{"formula": "LiHf3Si3", "sg": "C2/m", "xc": "Meep, on r²SCAN", "wire-grid PER at 365 nm [dB]": 32.8, "transmittance of the wire-grid polariser at a wavelength of 365 nm [%]": 64}
{"formula": "half-Heusler LiInGe", "xc": "Meep, on r²SCAN", "wire-grid PER at 365 nm [dB]": 46.6, "transmittance of the wire-grid polariser at a wavelength of 365 nm [%]": 60}
{"formula": "cubic dimagnesium silicide", "xc": "Meep, on r²SCAN+rVV10 with the gap of HSE06", "wire-grid PER at 365 nm [dB]": 45.1, "transmittance of the wire-grid polariser at a wavelength of 365 nm [%]": 66}
{"formula": "Mg2MnGa6", "sg": "R-3m", "xc": "Meep, on r²SCAN", "wire-grid PER at 365 nm [dB]": 33.9, "transmittance of the wire-grid polariser at a wavelength of 365 nm [%]": 74}